Simulation summary

* ThMnPdGe₂ (I4̄m2): r²SCAN volume of the unit cell 189.4 Å³, number of formula units Z 2
* Zr₂Ni₂GaSb (I4̄2d): GAM unit cell volume (Z = 4) 441.4 Å³
* Mg2Cd4SSe5 (P3m1): GGA-PBE volume of the unit cell (12 atoms) 338.1 Å³, volume per atom 28.17 Å³
* LuInV₂O₈ (I4̄m2): AM05 volume of the unit cell 300.8 Å³, number of atoms in the cell 24
* ordered Hf₀.₅Ti₀.₅C (R3̄m): GGA-PBEsol conventional cell volume (hexagonal axes, 12 atoms) 133.7 Å³
* CdPbAs₂ (I4̄2d): GGA-PBEsol unit cell volume (16 atoms) 471.2 Å³
* Ir₇Al (Fm3̄m): r²SCAN cell volume V 451.2 Å³, number of atoms in the cell 32, volume per atom 14.10 Å³
* HfTaNbN3 (Cm): MACE-MPA-0 (machine-learned potential) cell volume V (Z = 4) 265.2 Å³